{"formula": "Ca4InBi intermetallic", "sg": "No. 123", "xc": "r2SCAN meta-GGA", "energy above the convex hull [meV per atom]": 32, "cohesive energy per atom [eV atom⁻¹]": 2.85, "electronic density of states at the Fermi level N(EF) [per eV per atom]": 0.07, "unenhanced Sommerfeld coefficient γ [mJ/(mol K²)]": 0.96, "ρ [g/cm³]": 3.64, "formation energy with SOC [eV atom⁻¹]": -0.665}
{"formula": "Zr2InN", "sg": "P63/mmc", "xc": "r2SCAN meta-GGA", "Cp(300 K) [J/(mol K)]": 90.0, "specific heat (300 K) [J g⁻¹ K⁻¹]": 0.289, "molar electronic heat capacity Ce [J/(mol K)]": 1.2}
{"formula": "ordered Ba0.5Ca0.5HPO4", "sg": "No. 14", "xc": "r2SCAN meta-GGA", "S_vib(50 K) [J/(mol K)]": 10.5, "S_vib(100 K) [J/(mol K)]": 35.0, "S_vib(200 K) [J/(mol K)]": 81.2, "S_vib(298 K) [J/(mol K)]": 119.0, "S_vib(600 K) [J/(mol K)]": 205.8, "S_vib(1000 K) [J/(mol K)]": 282.8}
{"formula": "calcium bismuth fluoride (CaBi2F12)", "sg": "No. 2", "xc": "r2SCAN+rVV10", "CV at 50 K [J/(mol K)]": 93, "CV at 100 K [J/(mol K)]": 180, "CV at 200 K [J/(mol K)]": 272, "CV at 298 K [J/(mol K)]": 315, "CV at 600 K [J/(mol K)]": 357, "CV at 1000 K [J/(mol K)]": 368}